Computed values

compound & symmetry & case & theory & remark & result \\
\hline
ZnAl10O16 & R3m & Mg on Al's site, site 3a at 0 0 0.62 & r2SCAN with HSE06 band edges & further charges may be stable & emission width at 300 K (electron capture at charge 0) 0.79 eV \\
Sc3Ga5O12 & Ia-3d & Ga on Sc's site & r2SCAN with HSE06 band edges & - & emission width at 300 K (hole capture at charge -2) 0.69 eV \\
ordered Hf$_{0.875}$Zr$_{0.125}$O$_{2}$ & P$\bar{1}$, No. 2 & N$_{O}$, Wyckoff 2i, at 0.39 0.85 0.98 in direct coordinates & r2SCAN with HSE06 band edges & further charges may be stable & emission width at 300 K (electron capture at charge 0) 0.70 eV \\
CaZr2TeO8 & Cmmm & Zr on Te's site & r2SCAN with HSE06 band edges & further charges may be stable & emission width at 300 K (electron capture at charge -1) 0.72 eV \\
Tb$_{3}$WO$_{6}$(BO$_{3}$) & P6$_{3}$, No. 173 & N$_{O}$, direct coordinates 0.13 0.62 0.22, Wyckoff symbol 6c & r2SCAN with HSE06 band edges & - & emission width at 300 K (electron capture at charge 0) 0.71 eV \\
2H-SnS2 & P-3m1 & interstitial S & r2SCAN+rVV10 with HSE06 band edges & - & emission width at 300 K (electron capture at charge +1) 0.31 eV \\
δ′-strontium metasilicate & - & N$_{O}$, crystallographic site 4e, x/a = 0.32, y/b = 0.06, z/c = 0.54 & r2SCAN with HSE06 band edges & - & emission width at 300 K (electron capture at charge 0) 0.82 eV \\
yttrium aluminum garnet (Y$_{3}$Al$_{5}$O$_{12}$) & - & La$_{Al}$, on the 16a site, fractional coordinates 0, 0, 0 & r2SCAN with HSE06 band edges & further charges may be stable & emission width at 300 K (electron capture at charge +1) 0.78 eV \\